First-principles data

DFT (r2SCAN) predicts that Nb3Sb(PO4)6 [R3] has an electron mass (in the ab plane) of 6.2 m_e and an electron mass (along c) of 12 m_e.
r²SCAN+rVV10 gives RbNaAuAs [P21/m] a formation energy of -0.54 eV per atom.
SCAN0 gives γ-CaSO$_4$ [P6$_4$22] a theoretical widest gap near the Fermi level of 8.706 eV and a theoretical gap between filled and empty levels of 8.706 eV.
rev-vdW-DF2 gives In$_2$S$_2$Se [Immm] (lattice fixed to that of Sc$_2$S$_2$Se) a lowest optical phonon at the zone centre (negative if imaginary) of -67.56 cm⁻¹.
r²SCAN+rVV10 gives Tl$_2$AgVSe$_4$ [Fddd] a mean Bader charge (Tl) of 0.60 e, a mean Bader charge (Ag) of 0.25 e, a mean Bader charge (V) of 1.40 e and a mean Bader charge (Se) of -0.72 e.
hybrid DFT (HSE06) predicts that TlSc(SO$_4$)$_2$ [P-3m1] has a theoretical band gap of 6.17 eV.
r²SCAN+U gives Bi$_2$CoMnO$_6$ [C2/c] a bulk over shear modulus of 2.05, a longitudinal sound speed of 4.97 km/s, a transverse sound speed of 2.70 km/s, a mean sound speed of 3.02 km/s, a Debye temperature of 393 K and a minimum lattice thermal conductivity of 1.1 W/(m K).
DFT (r2SCAN) predicts that orthorhombic Fe$_3$B (600 K) has a frequency below which heat is carried (50%) of 96 cm-1 and a frequency below which heat is carried (90%) of 209 cm-1.